- Ga1 Te3 Y4 (Cmcm, orthorhombic): r2SCAN ΔEf -1.36 eV per atom
- Li3Mg13 (Amm2): r2SCAN Drude plasma energy ħΩ_p 5.66 eV, square root of the mean-square Fermi velocity 9.00 ×10⁵ m/s, ρ0λ product 14.6 ×10⁻¹⁶ Ω m², minimum plasma energy ħω_p 5.32 eV, ħω_p (max) 5.95 eV, electrical resistivity times electron mean free path (ρ·λ) for transport along the best axis 13.4 ×10⁻¹⁶ Ω m²
- Mg1 Ni1 Sc1 (P-62m, hexagonal): PBEsol softest optical mode frequency at q = 0 (negative if unstable) 99.68 cm⁻¹, basal-plane ρe-ph at room temperature 122.5 μΩ·cm, phonon resistivity ρph parallel to c at room temperature 50.46 μΩ·cm, dimensionless electron–phonon coupling λel-ph 0.609, electronic mean free path at room temperature 2.227 nm
- amorphous Sb22Ge8S70: r2SCAN+rVV10 (remark: a learned potential made the glass; this method failed its lab check; its conductivities tend to be low) 600 K thermal conductivity by the Allen-Feldman (AF) method 0.177 W/mK
- Sc6CoAg2 (Amm2): r2SCAN ⟨V_Bader⟩(Sc) 14.6 Å3, ⟨V_Bader⟩(Co) 31.1 Å3, ⟨V_Bader⟩(Ag) 34.6 Å3
- H7 Li1 Mg2 Ru1 (P6_3/mmc, hexagonal), Li_Mg: HSE06 transition level (3+/+) above Ev 1.74 eV, transition level (3+/+) below Ec 2.80 eV, transition level (+/−) above Ev 2.43 eV, transition level (+/−) below Ec 2.12 eV
- Bi1 Pd2 Sn1 (Pmmn, orthorhombic): r2SCAN ⟨V_Bader⟩(Pd) 19.7 Å3, ⟨V_Bader⟩(Sn) 20.6 Å3, ⟨V_Bader⟩(Bi) 25.4 Å3
- Mg2 Sc3 Zr1 (P4/mmm, tetragonal): r2SCAN orbital-resolved DOS at EF for Sc 3d (eV⁻¹ per Sc atom) 1.02, orbital-resolved DOS at EF for Zr 4d (eV⁻¹ per Zr atom) 0.93
- NaFe3V3O12 (P1): r2SCAN+U bulk elastic modulus 91 GPa
- Lu2 Mo1 O6 (I4_1/acd, tetragonal): r2SCAN ΔEf -3.14 eV per atom
- M-YNbO4, Cl_O, 8f position, fractional coordinates 0.16, 0.29, 0.66, synthesis conditions most favouring the defect: r2SCAN with HSE06 band edges (remark: further charges may be stable) formation energy at the VBM for charge state +1 -1.36 eV, formation energy at the VBM for charge state 0 2.46 eV, formation energy at the VBM for charge state -1 6.60 eV
- Mo1 Pd2 (R-3m, rhombohedral), (11-20) face, slab thickness = 11.0 Å: PBEsol computed energy gap 0.00 eV